Calculated properties

* monoclinic RbCO2F [P21/m]: r2SCAN meta-GGA shear modulus 5 GPa, Young's modulus 14 GPa
* triclinic Sr2B4SnPbS12 [P-1]: BEEF-vdW (remark: doubtful) hole mass (harmonic mean over directions) 0.875 m_e
* Tl2MgF8 [C2/m]: r2SCAN shifted to the HSE06 gap onset of direct absorption at 1 per μm 4.37 eV, computed onset above band gap 0.07 eV, onset of direct absorption at 10 per μm 5.39 eV, direct absorption at 589 nm 0.00 per μm, efficiency of an ideal solar cell 0.5 μm thick by direct absorption 0.0 %
* tetragonal BiSc(PO4)2 [I-4m2], (310)-oriented surface: r2SCAN meta-GGA surface energy 0.65 J/m2
* orthorhombic SrCa3Ge2 [Pmc21]: r2SCAN+SOC (remark: The undoped crystal's own electrons and holes change the coefficient by 10 μV/K or more up to 10¹⁸ per cm³ at 600 K and up to 10¹⁹ at 900 K, and the second set's often at heavier doping and lower temperature too. Those values, of which some even have their sign reversed, hang on the gap, and on giving electrons and holes the same relaxation time. r2SCAN usually makes a gap too narrow. HSE06 gives these bands a gap of 0.81 eV) undoped conductivity over relaxation time (a, 600 K) 0.012 ×10¹⁸ per Ω m s, undoped conductivity over relaxation time (a, 900 K) 0.21 ×10¹⁸ per Ω m s, undoped conductivity over relaxation time (b, 600 K) 0.0029 ×10¹⁸ per Ω m s, undoped conductivity over relaxation time (b, 900 K) 0.054 ×10¹⁸ per Ω m s, undoped conductivity over relaxation time (c, 600 K) 0.0064 ×10¹⁸ per Ω m s, undoped conductivity over relaxation time (c, 900 K) 0.099 ×10¹⁸ per Ω m s
* orthorhombic Ni3(BO3)2 (nickel orthoborate) [Pnnm]: r2SCAN+D4 spin moment of Ni 1.66 μB
* orthorhombic Sc3Sb2Te [Immm]: r2SCAN meta-GGA resistivity at 300 K (a) 21 μΩ cm, resistivity at 300 K (b) 20 μΩ cm, resistivity at 300 K (c) 22 μΩ cm
* monoclinic Se2Cl [C2/m], Te_Se center (3-fold site), 1 in 24: rVV10 computed widest gap near the Fermi level 0.359 eV, computed gap between filled and empty levels 0.359 eV
* trigonal Pt2PdMn3 [P3m1]: WC (remark: not the ground state; doubtful: it includes the strain energy of another functional's geometry) energy of formation 0.06 eV/atom
* monoclinic SrZnF4 [P21/c]: r2SCAN meta-GGA computed least direct gap 5.58 eV
* C40 tantalum disilicide [P6222]: r2SCAN meta-GGA mean phonon frequency (Ta) 159 cm-1, mean phonon frequency (Si) 312 cm-1
* WSe2 [P-6m2]: r2SCAN+rVV10 energy above hull 5 meV/atom, cohesive energy 5.21 eV/atom, density 9.07 g/cm³, formation energy with spin-orbit coupling -0.584 eV/atom; vs lab value: WSe2 (2H, P63/mmc): density 9.4 g/cm³; WSe2 (P63/mmc): cohesive energy 5.13 eV per atom (heats of formation), formation enthalpy -185.3 kJ/mol (298 K)
* monoclinic Ti2V4Ga3N3 [C2/c]: r2SCAN meta-GGA mean Bader charge (Ti) 1.52 e, mean Bader charge (V) 1.18 e, mean Bader charge (Ga) -0.80 e, mean Bader charge (N) -1.79 e
* Na2Ca3B5O8(SO4)2(OH)2Cl [C2/c], Se on Cl's site, in the growth that favours it most: r2SCAN with HSE06 band edges formation energy with Fermi level in mid gap 1.25 eV
* tetragonal K2NiH5 [P4/mmm]: r2SCAN meta-GGA density 2.06 g/cm³, energy above competing phases 19 meV/atom, cohesive energy 2.51 eV/atom
* FeIr [Pm-3m]: r2SCAN meta-GGA energy of formation -0.20 eV/atom
* tetragonal Pd6PtAg [P4/mmm]: r2SCAN meta-GGA colour CIELAB (L*) 86, colour CIELAB (a*) 1, colour CIELAB (b*) 3, colour CIELAB (C*) 3
* hexagonal Er3Ni7B2 [P63/mmc]: r2SCAN meta-GGA mean Bader charge (Er) 1.44 e, mean Bader charge (Ni) -0.52 e, mean Bader charge (B) -0.35 e
* Ni24Ir5 [I-43m]: r2SCAN+SOC spin magnetisation 0.82 T
* CuAu-I ordered InGaAs2 [P-4m2], electrons: r2SCAN+SOC (remark: The undoped crystal's own electrons and holes change the coefficient by 10 μV/K or more up to 10¹⁸ per cm³ at 900 K, and the second set's often at heavier doping and lower temperature too. Those values hang on the gap, and on giving electrons and holes the same relaxation time. r2SCAN usually makes a gap too narrow. HSE06 gives these bands a gap of 0.59 eV) highest power factor over relaxation time (with a coefficient of at least 100 microvolt per K, 600 K) 1.8 ×10¹⁰ W/(m K² s)
* monoclinic Sc6C3S2 [C2/m]: r2SCAN meta-GGA mean Bader basin volume (Sc) 11.6 Å³, mean Bader basin volume (C) 19.4 Å³, mean Bader basin volume (S) 25.7 Å³
* triclinic HgZn2NpO6 [P-1]: r2SCAN meta-GGA field gradient Vzz (Zn) 5.90 ×10²¹ V/m², field gradient's asymmetry (Zn) 0.64, quadrupole coupling size (Zn) 17.4 MHz, highest NQR line (Zn) 4.89 MHz
* CeNiAs [P-6m2], (10-11) surface, ending in Ni over Ce: r2SCAN meta-GGA work function 2.86 eV
* rhombohedral MoAl5 [R-3c], (0001)-oriented surface, top layer 3 Al, then MoAl2: r2SCAN meta-GGA work function 4.30 eV